Simulation summary

Calculations on LiPd2Ni9 (P-3m1) with DFT (r2SCAN) yield a wavenumber of the lowest-lying optical phonon at the Brillouin zone centre (negative if imaginary) of 104.9 1/cm.